First-principles data

BaB2O4(11-20) [R3c] on SrCl2(110) [Fm-3m], lattice match 2 / r²SCAN+rVV10 / work of separation 0.708 J/m² / shortest distance across 2.35 Å / interface dipole -0.965 eV
Ga(010)/MoSi2(001) (molybdenum disilicide structure) interface / r²SCAN+rVV10 / work of separation 2.24 J/m² / work of adhesion (at most twice the metal's surface energy) 2.24 J/m² / spacing 1.96 Å
Co2MnSi(111) [Fm-3m] on Ca4Sb2O(001) [I4/mmm] / r²SCAN+rVV10 (remark: this method failed a lab check: work of separation) / work of separation 1.65 J/m²
GaN(10-10) [P6_3mc] on MgCN2(01-12) [R-3m] / r²SCAN+rVV10 / work of separation 1.63 J/m² / shortest distance across 2.07 Å / interface dipole 1.01 eV
NbB(010) [Cmcm] on BiVO4(010) [C2/c] / r²SCAN+rVV10 (remark: this method failed a lab check: work of separation) / work of separation 3.18 J/m²
R-3m Pt3Te4(0001) on P4/mmm TiAlN2(001) [rock salt (100)] / r²SCAN+rVV10 / work of separation 1.46 J/m² / shortest distance across 2.91 Å / contact potential 3.14 eV
Zr2InN(0001) [P6_3/mmc] on LaPt2(111) [Fd-3m] / r²SCAN+rVV10 / work of separation 3.48 J/m² / shortest distance across 2.79 Å / contact potential 0.711 eV
Rh(001)/KMgF3(110) (cubic perovskite structure) interface / r²SCAN+rVV10 (remark: this method failed a lab check: a work of adhesion's change between two substrates) / work of separation 0.71 J/m² / work of adhesion (at most twice the metal's surface energy) 0.71 J/m² / contact angle 140 degrees
P4/mcc NbTe4(100) on C2/c Pd5B2(201) / r²SCAN+rVV10 / work of separation 1.57 J/m² / shortest distance across 2.57 Å / contact potential 0.19 eV
Sb(0001)/NaCl(110) (rock salt structure) interface / r²SCAN+rVV10 (remark: this method failed a lab check: a work of adhesion's change between two substrates) / work of separation 0.26 J/m² / work of adhesion (at most twice the metal's surface energy) 0.26 J/m² / contact angle 98 degrees
NiSi(111) [Pnma] on Ni3Sn4(001) [C2/m] / r²SCAN+rVV10 / work of separation 2.87 J/m² / shortest distance across 2.25 Å / contact potential 0.0649 eV
LiNbO2(0001) [P6_3/mmc] on MgF2(100) [P4_2/mnm] / r²SCAN+rVV10 / work of separation 0.36 J/m² / shortest distance across 1.93 Å / interface dipole -1.13 eV
NdOCl(001) [P4/nmm] on BaO2(110) [I4/mmm] / r²SCAN+rVV10 / work of separation 0.267 J/m² / shortest distance across 3.25 Å / interface dipole 0.303 eV
C2/m As2Te3(001) on I41/amd TiO2(112) / r²SCAN+rVV10 / work of separation 0.242 J/m² / shortest distance across 2.89 Å / interface dipole -0.622 eV
As2Te3(100) [C2/m] on ThOSe(001) [P4/nmm] / r²SCAN+rVV10 / work of separation 0.316 J/m² / shortest distance across 3.33 Å / interface dipole -0.480 eV
CuAu(101)/Ti-terminated PbTiO3(100) (tetragonal perovskite structure) interface / r²SCAN+rVV10 (remark: this method failed a lab check: a work of adhesion's change between two substrates) / work of separation 1.00 J/m² / work of adhesion (at most twice the metal's surface energy) 1.00 J/m² / contact angle 107 degrees